First-principles data

According to HSE06, the (100) surface of Sr2FeNbO6 [Fm-3m] (ending in Sr2O2 over FeNbO4, from the bulk band edges) has a surface ionisation energy of 4.93 eV.